Na(100)/TaN(11-20) (P-62m) interface
functional: r2SCAN+rVV10
minimum interfacial distance: 2.38 Å

Co1 N3 Np1 Rb1 (space group P-1)
functional: r2SCAN
density-of-states mass of conduction electrons: 3.1 m0
electron effective density of states (Nc) at room temperature: 1.4e+20 cm^-3
energy difference from the first conduction band to the next with the same spin: 0.21 eV
effective mass of holes: 1.0 m0
DOS effective mass m*_DOS (holes): 3.2 m0
valence-band effective DOS at room temperature: 1.5e+20 cm^-3

Dy1 Ni1 O4 Pt1 (space group P2)
functional: r2SCAN+U
volume: 13 Å3/atom

W3Mo13 (space group Amm2)
functional: r2SCAN
bulk resistivity at room temperature: 7 micro-ohm cm

ordered Hf0.2Zr0.8S0.6Se1.4 (space group P3m1), +3% axial strain along [11-20] at fixed cross-section
functional: r2SCAN+rVV10
elastic strain energy: 8.349 meV/atom
σ (uniaxial, tension positive): 3.505 GPa

PdSn4 (space group Ccce), +3% uniaxial strain along [100]
functional: vdW-DF-C09
remark: doubtful
elastic strain energy: 5.224 meV/atom

Cd1 Ti1 (space group P4/nmm)
functional: r2SCAN
net spin moment: 0.0 μ_B/atom

SbI (space group C2/m)
functional: optB86b-vdW
volume: 38 Å3/atom

ordered La2AgIn0.5Al0.5 (space group R-3m)
functional: r2SCAN
average Bader volume of La: 25.8 Å3
average Bader volume of Ag: 29.8 Å3
average Bader volume of In: 36.2 Å3
average Bader volume of Al: 33.2 Å3

Cd1 P1 Sb1 (space group C2)
functional: r2SCAN
lowest zone-centre optic mode frequency (negative when imaginary): 49.03 cm^-1

Fr6Br3Cl2 (space group C2/m)
functional: r2SCAN+rVV10
average net Bader charge per Fr atom: 0.77 e
average net Bader charge per Br atom: -0.85 e
average net Bader charge per Cl atom: -0.88 e

Mn1 O6 Rh1 Ti1 (space group P-31c)
functional: r2SCAN+U
net spin moment: 0.2 μ_B/atom

Ba2 Ge1 Si2 (space group C2/m)
functional: r2SCAN
barium 5d density of states at the Fermi energy per eV per barium atom: 0.37
germanium 4s density of states at the Fermi energy per eV per germanium atom: 0.077
germanium 4p density of states at the Fermi energy per eV per germanium atom: 0.23
silicon 3p density of states at the Fermi energy per eV per silicon atom: 0.38

Al(100)/Cu3NbSe4(100) interface
functional: r2SCAN+rVV10
minimum interfacial distance: 2.52 Å

InGaSe2 (space group R3m)
functional: r2SCAN
shear modulus of elasticity: 13 GPa
Young modulus: 32 GPa

Ni1 Te4 Ti2 (space group C2/m)
functional: optB88-vdW
DOS within ~0.2 eV of E_F: 0.619 states/eV per atom